Computed values

According to r2SCAN+rVV10, tetragonal MnAl (001)/tetragonal ZnSnAs2 (100) (remark: this method failed a lab check: work of separation) has a work of separation of 2.20 J/m².